Simulation summary

AMSET without the carriers' screening of phonons (r²SCAN's bands fitted to HSE06's, with spin-orbit coupling) predicts that CdI2-type germanium disulfide has a share of polar phonons in the pure crystal's scattering of electrons at 900 K of 88 %, a ratio of the best axis's peak power factor with electrons at 900 K by AMSET to the worst axis's at that doping of 14.3, a peak power factor with electrons at 900 K by AMSET along the best axis of 42.9 μW/(cm K²), a conductivity with 10¹⁹ electrons per cm³ at 900 K by AMSET of 28 S/cm and a mobility with 10¹⁹ electrons per cm³ at 900 K by AMSET of 17 cm²/(V s).